Calculated properties

WCl4 in #12 was studied in AM05, where its unit cell volume equals 993.6 Å³ and its number of atoms in the cell equals 20.

Within HSE06, CaFe2O4-type Gd2BaO4 is found to have a unit cell volume (Z = 4) of 452.2 Å³.